First-principles data

r2SCAN run on Be₂ZnCdSe₄ in I4̄ finished: unit cell volume = 335.7 Å³, number of formula units Z = 2, volume per atom = 20.98 Å³